Simulation summary

* RhIn (P2$_1$3, No. 198): GGA-PBEsol formation energy per atom -0.31 eV per atom
* CsCuO (I4/mmm, No. 139): r²SCAN formation energy per atom -1.07 eV per atom